Simulation summary

TlYF6 (Amm2, No. 38); r²SCAN; wavenumber of the strongest IR band 211 cm⁻¹; maximum IR mode intensity 522 km/mol per formula unit; total integrated infrared absorption intensity per unit volume 24.31 km/mol per Å³; strongest IR peak intensity normalized to the sum of all IR intensities 22 %; highest Γ-point phonon frequency without LO–TO splitting 452 cm⁻¹
Ra2GaTaO6 (Fm-3m); r²SCAN; wavenumber of the strongest IR band 169 cm⁻¹; maximum IR mode intensity 6332 km/mol per formula unit; total integrated infrared absorption intensity per unit volume 81.09 km/mol per Å³; strongest IR peak intensity normalized to the sum of all IR intensities 57 %; highest Γ-point phonon frequency without LO–TO splitting 741 cm⁻¹
MnSO4 (I-42m, No. 121); PBE+U+D3; wavenumber of the strongest IR band 1049 cm⁻¹; maximum IR mode intensity 1914 km/mol per formula unit; total integrated infrared absorption intensity per unit volume 54.33 km/mol per Å³; strongest IR peak intensity normalized to the sum of all IR intensities 51 %; highest Γ-point phonon frequency without LO–TO splitting 1049 cm⁻¹
SrMgVN3 (P21, No. 4); r²SCAN (remark: with a line 99% as strong at 704 cm⁻¹); wavenumber of the strongest IR band 637 cm⁻¹